crystal & theory & remark & result \\
\hline
a-Tm$_{0.9}$Mg$_{0.1}$O$_{1.45}$ on 4H-SiC & r2SCAN with hybrid band edges & a learned potential made the glass; 4f levels left out & valence band offset (barrier for holes from 4H-SiC into Tm$_{0.9}$Mg$_{0.1}$O$_{1.45}$) 2.578 eV \\
LuTa gate electrode on a-Al$_{2}$O$_{3}$ & r2SCAN with HSE06 band edges & a learned potential made the glass; doubtful & p-type Schottky barrier height 4.803 eV \\
Sb gate electrode on a-Al$_{2}$O$_{3}$ & r2SCAN with HSE06 band edges & a learned potential made the glass; doubtful & p-type Schottky barrier height 3.965 eV \\
Ti$_{3}$Nb gate electrode on a-Al$_{2}$O$_{3}$ & r2SCAN with HSE06 band edges & a learned potential made the glass; doubtful & p-type Schottky barrier height 4.62 eV \\